According to MACE-MPA-0 (machine-learned potential), MgHf2N (space group R3m) has an E_f of -0.86 eV per atom.
According to LDA, Cs6BiSbSe6 (space group R3m) has an E_f of -0.94 eV per atom.
According to r2SCAN, Be3Hg2S3Te2 (space group I-4m2) has an E_f of -0.49 eV per atom.
According to r2SCAN, Ga7TcSi8O28 (space group P1) has an E_f of -2.49 eV per atom.